{"compound": "GaAs", "system": "complex formed by sulfur on the arsenic site and magnesium on the gallium site", "method": "HSE06", "pairing energy ((Mg(Ga)–S(As))^{×} from Mg(Ga)′ + S(As)^{•}, energy cost of separating the pair) [eV]": 0.83}
{"compound": "β-Si3N4", "system": "complex formed by hafnium on the silicon site and hafnium on the silicon site", "method": "HSE06", "pairing energy (Fermi energy at the valence band edge, energy cost of separating the pair) [eV]": 0.00, "pairing energy (Fermi energy at mid-gap, energy cost of separating the pair) [eV]": 0.00, "pairing energy (neutral pair from neutral constituents, energy cost of separating the pair) [eV]": 0.00}
{"compound": "HfZrO4", "space_group": "#7", "system": "complex formed by yttrium on the hafnium site and yttrium on the hafnium site, an ordered alloy", "method": "r2SCAN", "pairing energy ((Y(Hf)–Y(Hf))^{×} from Y(Hf)^{×} + Y(Hf)^{×}, energy cost of separating the pair) [eV]": -0.03, "pairing energy ((Y(Hf)–Y(Hf))′′ from Y(Hf)′ + Y(Hf)′, energy cost of separating the pair) [eV]": -0.18}
{"compound": "monoclinic ZrO2", "system": "complex formed by germanium on the zirconium site and gallium on the zirconium site", "method": "HSE06", "remark": "the host may rearrange around Ga_Zr–Ge_Zr(+2); the host may rearrange around Ga_Zr(+1); a level of Ga_Zr–Ge_Zr may be missing", "pairing energy ((Ga(Zr)–Ge(Zr))^{••} from Ga(Zr)^{•} + Ge(Zr)^{•}, energy cost of separating the pair) [eV]": 0.44}
{"compound": "h-BN", "system": "complex formed by beryllium on the boron site and beryllium on the boron site", "method": "PBE0", "pairing energy ((Be(B)–Be(B))^{×} from Be(B)^{×} + Be(B)^{×}, energy cost of separating the pair) [eV]": 0.64, "pairing energy ((Be(B)–Be(B))′ from Be(B)′ + Be(B)^{×}, energy cost of separating the pair) [eV]": 0.39, "pairing energy ((Be(B)–Be(B))′′ from Be(B)′ + Be(B)′, energy cost of separating the pair) [eV]": -1.21}
{"compound": "Si", "system": "complex formed by interstitial oxygen and interstitial carbon", "method": "HSE06", "pairing energy ((C(i)–O(i))^{•} from C(i)^{•} + O(i)^{×}, energy cost of separating the pair) [eV]": 1.61, "pairing energy ((C(i)–O(i))^{×} from C(i)^{×} + O(i)^{×}, energy cost of separating the pair) [eV]": 1.55}
{"compound": "4H-SiC", "system": "complex formed by a silicon-on-carbon antisite defect and a silicon-on-carbon antisite defect", "method": "HSE06", "pairing energy (Fermi energy at the valence band edge, energy cost of separating the pair) [eV]": 1.32, "pairing energy (Fermi energy at mid-gap, energy cost of separating the pair) [eV]": 0.08, "pairing energy (Fermi energy at the conduction band edge, energy cost of separating the pair) [eV]": 0.08, "pairing energy (neutral pair from neutral constituents, energy cost of separating the pair) [eV]": 0.08}
{"compound": "HfSiO4", "space_group": "I41/amd", "system": "F on O's site next to interstitial H", "method": "HSE06", "pairing energy ((F(O)–H(i))^{••} from F(O)^{•} + H(i)^{•}, energy cost of separating the pair) [eV]": -0.27, "pairing energy ((F(O)–H(i))^{×} from F(O)^{•} + H(i)′, energy cost of separating the pair) [eV]": 1.35}
{"compound": "rutile SnO2", "space_group": "P42/mnm", "system": "Ga on Sn's site next to In on Sn's site", "method": "r2SCAN", "pairing energy ((Ga(Sn)–In(Sn))′ from Ga(Sn)^{×} + In(Sn)′, energy cost of separating the pair) [eV]": 0.06, "pairing energy ((Ga(Sn)–In(Sn))′′ from Ga(Sn)′ + In(Sn)′, energy cost of separating the pair) [eV]": -0.34}
{"compound": "α-quartz GeO2", "space_group": "#152", "system": "complex formed by yttrium on the germanium site and hafnium on the germanium site", "method": "HSE06", "remark": "the host may rearrange around Hf_Ge–Y_Ge(+2); Y_Ge can rearrange into a lower defect; the host may rearrange around Y_Ge(+2); a lower state of Y_Ge(+2) may be missing", "pairing energy (Fermi level at the host's own trapped hole's level, energy cost of separating the pair) [eV]": 0.28}
{"compound": "bixbyite In2O3", "space_group": "#206", "system": "complex formed by zirconium on the indium site and carbon on the oxygen site", "method": "PBE0", "remark": "C_O–Zr_In(+7) may not be converged; C_O(+6) may not be converged", "pairing energy ((C(O)–Zr(In))^{•••••••} from C(O)^{••••••} + Zr(In)^{•}, energy cost of separating the pair) [eV]": -2.28}
{"compound": "rhombohedral perovskite LaAlO3", "system": "complex formed by interstitial hydrogen and interstitial hydrogen", "method": "HSE06", "pairing energy (neutral pair from neutral constituents, energy cost of separating the pair) [eV]": 4.01}
{"compound": "monoclinic HfO2", "system": "complex formed by silicon on the hafnium site and niobium on the hafnium site", "method": "HSE06", "pairing energy (Fermi level at the host's own trapped hole's level, energy cost of separating the pair) [eV]": 0.15, "pairing energy (Fermi energy at mid-gap, energy cost of separating the pair) [eV]": 0.38, "pairing energy (neutral pair from neutral constituents, energy cost of separating the pair) [eV]": 0.06}
{"compound": "cuprite Cu2O", "system": "complex formed by chlorine on the oxygen site and chlorine on the oxygen site", "method": "r2SCAN", "remark": "the host may rearrange around Cl_O(-1)", "pairing energy ((Cl(O)–Cl(O))^{×} from Cl(O)′ + Cl(O)^{•}, energy cost of separating the pair) [eV]": 1.66, "pairing energy ((Cl(O)–Cl(O))′ from Cl(O)′ + Cl(O)^{×}, energy cost of separating the pair) [eV]": 1.09, "pairing energy ((Cl(O)–Cl(O))′′ from Cl(O)′ + Cl(O)′, energy cost of separating the pair) [eV]": 0.45}
{"compound": "diamond-cubic Ge", "space_group": "Fd-3m", "system": "B on Ge's site next to a vacancy of Ge", "method": "HSE06", "pairing energy ((B(Ge)–Va(Ge))^{×} from B(Ge)′ + Va(Ge)^{×} + h⁺, energy cost of separating the pair) [eV]": 0.12, "pairing energy ((B(Ge)–Va(Ge))′ from B(Ge)′ + Va(Ge)^{×}, energy cost of separating the pair) [eV]": -0.05, "pairing energy ((B(Ge)–Va(Ge))′′ from B(Ge)′ + Va(Ge)′, energy cost of separating the pair) [eV]": -0.28, "pairing energy ((B(Ge)–Va(Ge))′′′ from B(Ge)′ + Va(Ge)′′, energy cost of separating the pair) [eV]": -0.57}
{"compound": "InGaZnO4", "space_group": "P2/m", "system": "Ga on Zn's site next to W on In's site, an ordered alloy", "method": "r2SCAN", "pairing energy ((Ga(Zn)–W(In))^{•••} from Ga(Zn)^{•} + W(In)^{••}, energy cost of separating the pair) [eV]": -0.61, "pairing energy ((Ga(Zn)–W(In))^{••} from Ga(Zn)^{•} + W(In)^{•}, energy cost of separating the pair) [eV]": -0.35}
{"compound": "α-Al2O3", "system": "complex formed by silicon on the aluminum site and carbon on the oxygen site", "method": "r2SCAN", "remark": "the host may rearrange around C_O–Si_Al(+7); C_O–Si_Al(+7) may not be converged; C_O(+6) may not be converged", "pairing energy ((C(O)–Si(Al))^{•••••••} from C(O)^{••••••} + Si(Al)^{•}, energy cost of separating the pair) [eV]": -2.01}
{"compound": "β-Ga2O3", "space_group": "#12", "system": "complex formed by nitrogen on the oxygen site and indium on the gallium site", "method": "HSE06", "remark": "In_Ga–N_O(+4) can rearrange into a lower defect; In_Ga–N_O(+4) has rearranged away from the named sites; In_Ga–N_O(+4) may not be converged; the host may rearrange around In_Ga–N_O(+4)", "pairing energy ((In(Ga)–N(O))^{••••} from In(Ga)^{×} + N(O)^{••••}, energy cost of separating the pair) [eV]": -1.65}
{"compound": "sinoite (Si2N2O)", "system": "complex formed by phosphorus on the silicon site and phosphorus on the silicon site", "method": "PBE0", "remark": "some electrons of P_Si–P_Si(-4) may be the host's own; P_Si–P_Si(-4) may not be converged; some electrons of P_Si(-3) may be the host's own", "pairing energy ((P(Si)–P(Si))′′′′ from P(Si)′′′ + P(Si)′, energy cost of separating the pair) [eV]": -0.29}
{"compound": "2H-WS2", "space_group": "P63/mmc", "system": "vacancy of S next to a vacancy of S", "method": "r2SCAN", "remark": "v_S–v_S(-2) has its parts in two layers", "pairing energy ((Va(S)–Va(S))′′ from Va(S)′ + Va(S)′, energy cost of separating the pair) [eV]": -0.06}
{"compound": "hexagonal La2O3", "space_group": "P-3m1", "system": "Hf on La's site next to Sr on La's site", "method": "PBE0", "pairing energy ((Hf(La)–Sr(La))^{•} from Hf(La)^{•} + Sr(La)^{×}, energy cost of separating the pair) [eV]": 0.48, "pairing energy ((Hf(La)–Sr(La))^{×} from Hf(La)^{•} + Sr(La)′, energy cost of separating the pair) [eV]": 0.20}
{"compound": "CuAu-I ordered InGaAs2", "space_group": "P-4m2", "system": "Si on Ga's site next to Zn on Ga's site, an ordered alloy", "method": "HSE06", "pairing energy (Fermi energy at the valence band edge, energy cost of separating the pair) [eV]": 0.30, "pairing energy (Fermi energy at mid-gap, energy cost of separating the pair) [eV]": 0.30, "pairing energy (Fermi energy at the conduction band edge, energy cost of separating the pair) [eV]": 0.30, "pairing energy (neutral pair from neutral constituents, energy cost of separating the pair) [eV]": 0.93}
{"compound": "alpha-quartz SiO2", "space_group": "P3221", "system": "As on Si's site next to C on O's site", "method": "HSE06", "remark": "As_Si–C_O can rearrange into a lower defect; the host may rearrange around As_Si–C_O(+2)", "pairing energy ((As(Si)–C(O))^{••} from As(Si)^{•} + C(O)^{•}, energy cost of separating the pair) [eV]": 1.19}
{"compound": "fluorite CaF2", "system": "complex formed by a vacant calcium site and oxygen on the fluorine site", "method": "PBE0", "remark": "O_F–v_Ca can rearrange into a lower defect", "pairing energy ((O(F)–Va(Ca))′′ from O(F)^{×} + Va(Ca)′′, energy cost of separating the pair) [eV]": 0.25}
{"compound": "MgO", "space_group": "Fm-3m", "system": "F on O's site next to Ga on Mg's site", "method": "HSE06", "pairing energy (Fermi energy at the valence band edge, energy cost of separating the pair) [eV]": -0.58, "pairing energy (Fermi energy at mid-gap, energy cost of separating the pair) [eV]": -0.58, "pairing energy (Fermi energy at the conduction band edge, energy cost of separating the pair) [eV]": 1.40, "pairing energy (neutral pair from neutral constituents, energy cost of separating the pair) [eV]": 2.49}
{"compound": "cubic Y2O3", "space_group": "#206", "system": "complex formed by fluorine on the oxygen site and calcium on the yttrium site", "method": "r2SCAN", "pairing energy ((Ca(Y)–F(O))^{×} from Ca(Y)′ + F(O)^{•}, energy cost of separating the pair) [eV]": 0.54}
{"compound": "ZnO", "system": "complex formed by copper on the zinc site and aluminum on the zinc site", "method": "PBE0", "pairing energy ((Al(Zn)–Cu(Zn))^{•} from Al(Zn)^{•} + Cu(Zn)^{×}, energy cost of separating the pair) [eV]": 0.10}
{"compound": "anatase TiO2", "space_group": "#141", "system": "complex formed by niobium on the titanium site and magnesium on the titanium site", "method": "HSE06", "remark": "the host may rearrange around Mg_Ti–Nb_Ti(+1)", "pairing energy ((Mg(Ti)–Nb(Ti))^{•} from Mg(Ti)^{×} + Nb(Ti)^{•}, energy cost of separating the pair) [eV]": 0.04}
{"compound": "zinc-blende SiGe", "space_group": "#216", "system": "complex formed by interstitial fluorine and interstitial fluorine, an ordered alloy", "method": "HSE06", "remark": "F_i–F_i(0) can rearrange into a lower defect; F_i(+1) can rearrange into a lower defect; F_i can rearrange into a lower defect", "pairing energy ((F(i)–F(i))^{×} from F(i)′ + F(i)^{•}, energy cost of separating the pair) [eV]": 1.16}
{"compound": "zinc-blende GaP", "space_group": "F-43m", "system": "Cd on Ga's site next to S on P's site", "method": "r2SCAN", "pairing energy ((Cd(Ga)–S(P))^{×} from Cd(Ga)′ + S(P)^{•}, energy cost of separating the pair) [eV]": 0.71}
{"compound": "wurtzite AlN", "space_group": "P63mc", "system": "Li on Al's site next to Si on Al's site", "method": "PBE0", "pairing energy ((Li(Al)–Si(Al))^{•} from Li(Al)^{×} + Si(Al)^{•}, energy cost of separating the pair) [eV]": 0.36, "pairing energy ((Li(Al)–Si(Al))^{×} from Li(Al)′ + Si(Al)^{•}, energy cost of separating the pair) [eV]": 0.80, "pairing energy ((Li(Al)–Si(Al))′ from Li(Al)′′ + Si(Al)^{•}, energy cost of separating the pair) [eV]": 1.26}
{"compound": "2H-MoS2", "space_group": "P63/mmc", "system": "P on S's site next to Ta on Mo's site", "method": "HSE06", "pairing energy ((P(S)–Ta(Mo))′′ from P(S)′ + Ta(Mo)′, energy cost of separating the pair) [eV]": -0.77}